Simulation summary

formula & space group & system & functional & κ$_{l}$,avg (HSE06, T = 300 K) [W/mK] & lowest directional lattice thermal conductivity at 300 K from the Boltzmann transport equation with HSE06 [W/mK] & lattice thermal conductivity anisotropy ratio κ$_{max}$/κ$_{min}$ at 300 K (BTE, HSE06) & mode-averaged relative phonon linewidth ⟨Γ/ω⟩ (HSE06 + BTE, 300 K) [%] & relative weight of the Wigner coherence term in κ$_{lat}$ at 300 K (BTE with the HSE06 hybrid functional) [%] \\
\hline
zinc beryllium telluride ZnBeTe$_{2}$ & P$\bar{4}$m2, No. 115 & temperature: 300 & Boltzmann equation in the hybrid HSE06 & 15.2 & 10.50 & 1.67 & 0.67 & 0.81 \\